Simulation summary

tetragonal SrBi$_{3}$O$_{4}$I$_{3}$ in I4mm | r²SCAN+rVV10 | electrons per atom (filled shells, I 5p) 5.4 | band centre from the valence band top (filled shells, I 5p) -2.20 eV